Simulation summary

| formula | space group | theory | remark | result |
|---|---|---|---|---|
| CrVO₅ | P4/n | r2SCAN+U+rVV10 | - | maximum local moment m_max 0.56 Bohr magnetons; net magnetization 0.00 T; FM stabilisation energy against the most favourable competing order -22 meV per magnetic atom |
| Mn3MoN4 | P-43m | DFT (r2SCAN) | - | maximum local moment m_max 3.66 Bohr magnetons; net magnetization 0.00 T; FM stabilisation energy against the most favourable competing order -393 meV per magnetic atom |
| CrMn2Pd | I4/mmm | DFT (r2SCAN) | - | maximum local moment m_max 3.96 Bohr magnetons; net magnetization 0.89 T; magnitude of the spin polarization at the Fermi level 8 %; FM stabilisation energy against the most favourable competing order -541 meV per magnetic atom |
| Mn2FeS3 | I4/mmm | DFT (r2SCAN) | - | maximum local moment m_max 4.26 Bohr magnetons; net magnetization 0.00 T; FM stabilisation energy against the most favourable competing order -122 meV per magnetic atom |
| Sc3HfO | P4/mmm | r2SCAN+rVV10 | - | maximum local moment m_max 0.91 Bohr magnetons; net magnetization 0.00 T; magnitude of the spin polarization at the Fermi level 0.00 %; FM stabilisation energy against the most favourable competing order -63 meV per magnetic atom |
| NiMnS₂ | P-1 | r2SCAN+rVV10 | - | maximum local moment m_max 3.78 Bohr magnetons; net magnetization 0.00 T; FM stabilisation energy against the most favourable competing order -17 meV per magnetic atom |
| MnCo₅Ga₄ | R-3m | DFT (r2SCAN) | the magnetic order is undecided | maximum local moment m_max 3.28 Bohr magnetons; net magnetization 0.00 T; magnitude of the spin polarization at the Fermi level 0.00 %; FM stabilisation energy against the most favourable competing order -1 meV per magnetic atom |
| Co₄Ni₈Zn₃Ga | P4/mmm | DFT (r2SCAN) | - | maximum local moment m_max 2.09 Bohr magnetons; net magnetization 0.00 T; magnitude of the spin polarization at the Fermi level 0.00 %; FM stabilisation energy against the most favourable competing order -13 meV per magnetic atom |
| Ra₄SnBi | P4/mmm | DFT (r2SCAN) | - | maximum local moment m_max 0.04 Bohr magnetons; net magnetization 0.03 T; magnitude of the spin polarization at the Fermi level 79 % |
| Y3N2 | R-3m | DFT (r2SCAN) | the magnetic order is undecided | maximum local moment m_max 0.10 Bohr magnetons; net magnetization 0.02 T; magnitude of the spin polarization at the Fermi level 9 %; FM stabilisation energy against the most favourable competing order 2 meV per magnetic atom |
| copper(II) titanate | Cc | r2SCAN+U | - | maximum local moment m_max 0.70 Bohr magnetons; net magnetization 0.00 T; FM stabilisation energy against the most favourable competing order -3 meV per magnetic atom |
| Hf10MnSb5 | I422 | DFT (r2SCAN) | - | maximum local moment m_max 3.35 Bohr magnetons; net magnetization 0.00 T; magnitude of the spin polarization at the Fermi level 0.00 %; FM stabilisation energy against the most favourable competing order -40 meV per magnetic atom |
| La₄Nb₄W₅O₂₇ | P4/mmm | DFT (r2SCAN) | - | maximum local moment m_max 0.53 Bohr magnetons; net magnetization 0.00 T; magnitude of the spin polarization at the Fermi level 0.00 %; FM stabilisation energy against the most favourable competing order -33.1 meV per magnetic atom |
| PmUSn₃ | Pmma | DFT (r2SCAN) | 4f moments left out | maximum local moment m_max 2.56 Bohr magnetons; net magnetization 0.00 T; magnitude of the spin polarization at the Fermi level 0.00 % |
| Sc₇Si₃ | P4/mmm | DFT (r2SCAN) | the magnetic order is undecided | maximum local moment m_max 0.33 Bohr magnetons; net magnetization 0.03 T; magnitude of the spin polarization at the Fermi level 26 %; FM stabilisation energy against the most favourable competing order -2 meV per magnetic atom |
| GdCu3O3 | P2/c | r2SCAN+rVV10 | - | maximum local moment m_max 6.84 Bohr magnetons; net magnetization 0.00 T; FM stabilisation energy against the most favourable competing order -5 meV per magnetic atom |